With r2SCAN, we obtain for Ni4ZrSc5 (001) [P4/mmm, no. 123] (top layer Zr, then Sc and, on the other side, top layer Sc, then Ni, Sc, Ni, Sc, Ni, Sc and Ni) a mean specific surface energy of 1.40 J m⁻² and an average tensile surface stress (τ11 + τ22)/2 of 1.3 N/m.

With r2SCAN, we obtain for the (0001) surface of BiScS2 [R-3m] (ending in Bi over S and, on the other side, ending in S over Sc) a mean specific surface energy of 0.76 J m⁻² and an average tensile surface stress (τ11 + τ22)/2 of 0.4 N/m.

With r2SCAN, we obtain for Pt2PdY (100) [P4/mmm, no. 123] (top layer YPt, then PdPt and, on the other side, top layer PdPt, then YPt) a mean specific surface energy of 1.79 J m⁻² and an average tensile surface stress (τ11 + τ22)/2 of 1.9 N/m.

With r2SCAN+rVV10, we obtain for the (110) surface of Zn3BeTe4 [I-42m] (ending in ZnBeTe2 over Te and, on the other side, ending in Te over 2 Zn) a mean specific surface energy of 0.47 J m⁻², a bulk CBM minus lowest unoccupied surface-state energy of 0.17 eV and an average tensile surface stress (τ11 + τ22)/2 of 0.3 N/m.

Calculations on the (100) surface of CrRh3 [Pm-3m] (ending in 2 Rh over CrRh and, on the other side, ending in CrRh over 2 Rh) with r2SCAN yield a mean specific surface energy of 2.56 J m⁻² and an average tensile surface stress (τ11 + τ22)/2 of 2.1 N/m.

With r2SCAN, we obtain for the (111) surface of ScNi [Pm-3m] (ending in Sc over Ni and, on the other side, ending in Ni over Sc) a mean specific surface energy of 1.69 J m⁻² and an average tensile surface stress (τ11 + τ22)/2 of 1.8 N/m.

Calculations on PdBiSe (111) [P2_13, no. 198] (top layer 3 Se, then 3 Bi and, on the other side, top layer Bi, then Pd) with r2SCAN yield a mean specific surface energy of 0.81 J m⁻² and an average tensile surface stress (τ11 + τ22)/2 of 1.1 N/m.

With r2SCAN+rVV10, we obtain for the (102) surface of CuHg2AlSe4 [I-4] (ending in Se over CuHg2AlSe2) a mean specific surface energy of 0.47 J m⁻² and an average tensile surface stress (τ11 + τ22)/2 of 0.3 N/m.

With r2SCAN, we obtain for the (021) surface of P2O5 [Fdd2] (ending in 2 O (out of PO3) over P, PO3 and O and, on the other side, ending in O over O, O, PO (out of PO3) and P) a mean specific surface energy of 0.60 J m⁻² and an average tensile surface stress (τ11 + τ22)/2 of 0.2 N/m.